{"formula": "Ga3InSe4", "sg": "P63mc, hexagonal", "xc": "a photodiode's simulation (drift-diffusion, with HSE06's gap and AMSET on r²SCAN's bands)", "bandwidth (BW) as a photodiode [GHz]": 31.58, "bandwidth-efficiency product [GHz]": 22.12, "saturation photocurrent density [A/cm²]": 5611.8}
{"formula": "CdMg2O3", "sg": "P-3m1, trigonal", "xc": "a photodiode's simulation (drift-diffusion, with HSE06's gap and AMSET on r²SCAN's bands)", "bandwidth (BW) as a photodiode [GHz]": 16.51, "bandwidth-efficiency product [GHz]": 16.51, "saturation photocurrent density [A/cm²]": 2045.3, "quantum efficiency η at λ = 193 nm [%]": 100}